DFT results

* Al5PAs4 (space group I-4m2, No. 119): GGA-PBEsol cell volume V 448.2 Å³, number of formula units Z 2